DFT results

Task: estimate the r2SCAN meta-GGA result for cubic ZrCo₄Sn (F4̄3m).
Answer: zirconium site moment -0.39 μB, cobalt site moment 1.74 μB and tin site moment 0.06 μB